{"formula": "Zr6FeCd5", "sg": "Immm", "xc": "PBEsol+DMFT", "γ_el [mJ/(mol K²)]": 15.74}
{"formula": "BaRuIrGe2", "sg": "I-4m2", "case": "(100) surface, 4.3 Å film", "xc": "PBEsol+DMFT", "γ_el [mJ/(mol K²)]": 16.765}
{"formula": "Hf2ZrVN2", "sg": "Pm", "xc": "PBEsol+DMFT", "γ_el [mJ/(mol K²)]": 7.038}
{"formula": "TiIrCoSi (110)", "sg": "F-43m", "case": "6.3 Å film", "xc": "PBEsol+DMFT", "remark": "not the ground state", "γ_el [mJ/(mol K²)]": 9.024}
{"formula": "W2RhAl", "sg": "I4/mmm", "xc": "PBEsol+DMFT", "γ_el [mJ/(mol K²)]": 6.616}
{"formula": "V3AlN", "sg": "Cmcm", "xc": "PBEsol+DMFT", "γ_el [mJ/(mol K²)]": 12.955}
{"formula": "ReFeB2", "sg": "Amm2", "xc": "PBEsol+DMFT", "γ_el [mJ/(mol K²)]": 27.560}
{"formula": "Sc2Ru3Co", "sg": "R-3m", "xc": "PBEsol+DMFT", "γ_el [mJ/(mol K²)]": 16.200}
{"formula": "Hf2CoN2 (001)", "sg": "I4/mmm", "case": "11.6 Å film", "xc": "PBEsol+DMFT", "γ_el [mJ/(mol K²)]": 7.980}
{"formula": "Fe9S8", "sg": "Fm-3m", "xc": "PBEsol+DMFT", "γ_el [mJ/(mol K²)]": 304.0}
{"formula": "VS3", "sg": "P-1", "case": "+1.5% shear strain between [100] and [010]", "xc": "PBEsol+DMFT", "γ_el [mJ/(mol K²)]": 15.388}
{"formula": "La2NiN2", "sg": "I4/mmm", "xc": "PBEsol+DMFT", "γ_el [mJ/(mol K²)]": 1.260}
{"formula": "TiNi3Ge2", "sg": "P63/mmc", "xc": "PBEsol+DMFT", "γ_el [mJ/(mol K²)]": 11.604}
{"formula": "MnFeAl3", "sg": "Cmcm", "xc": "PBEsol+DMFT", "γ_el [mJ/(mol K²)]": 43.355}
{"formula": "2H-NbS2", "case": "+0.75% biaxial strain in the (0001) plane", "expt.": "unstrained NbS2 (2H, P63/mmc): Sommerfeld coefficient = 18 mJ/(mol K²) (approximate value)", "xc": "PBEsol+DMFT", "γ_el [mJ/(mol K²)]": 8.169}
{"formula": "MnRuAs2P2", "sg": "P2/m", "case": "1 + 1 superlattice", "xc": "PBEsol+DMFT", "γ_el [mJ/(mol K²)]": 28.170}
{"formula": "Fe5Ni", "sg": "P4/mmm", "case": "-3% uniaxial strain along [001]", "xc": "PBEsol+DMFT", "remark": "not the ground state", "γ_el [mJ/(mol K²)]": 132.72}
{"formula": "V2MoSe6", "sg": "P-1", "case": "C2/m order", "xc": "PBEsol+DMFT", "γ_el [mJ/(mol K²)]": 8.820}
{"formula": "WCr (001)", "sg": "Imma", "case": "12.8 Å film", "xc": "PBEsol+DMFT", "γ_el [mJ/(mol K²)]": 4.806}
{"formula": "Ni3Ir4", "sg": "I4/mmm", "xc": "PBEsol+DMFT", "γ_el [mJ/(mol K²)]": 26.614}
{"formula": "Co4Ni", "sg": "Immm", "case": "+1.6% biaxial strain in the (100) plane", "xc": "PBEsol+DMFT", "γ_el [mJ/(mol K²)]": 87.05}
{"formula": "Mn2FeCo", "sg": "I4/mmm", "xc": "PBEsol+DMFT", "γ_el [mJ/(mol K²)]": 28.504}
{"formula": "Fe6PtNi", "sg": "Fm-3m", "case": "+0.75% biaxial strain in the (110) plane", "xc": "PBEsol+DMFT", "γ_el [mJ/(mol K²)]": 158.32}
{"formula": "TiCuAu8", "sg": "C2/m", "xc": "PBEsol+DMFT", "γ_el [mJ/(mol K²)]": 12.57}